First-principles data

Mg4VO5 (C2/m), temperature: 300, grain: 50
functional: r2SCAN+U
remark: without scattering by spins
average lattice thermal conductivity of the isotopically pure crystal at room temperature (BTE, r2SCAN+U): 30.30 W/m-K
lattice thermal conductivity along the a axis at room temperature from the Boltzmann transport equation with r2SCAN+U: 27.55 W/m-K
κ$_{ph}$ ∥ c (300 K, BTE, r2SCAN with Hubbard U): 25.72 W/m-K